DFT results

Within r²SCAN with spin-orbit coupling, bismuth pyrotitanate [#144] is found to have an overall uniaxial spin fraction at the conduction band minimum in r²SCAN of 45 % and a ΔE_valley (VBM, r2SCAN) of 14 meV.